Simulation summary

Calculations on ScGaLi2O4 (I-4) with HSE06 yield a cell volume V of 185.2 Å³ and a number of atoms in the cell of 16.
With PBEsol, we obtain for GdCuO2 (R-3m) a cell volume (hexagonal axes, 12 atoms) of 188.9 Å³.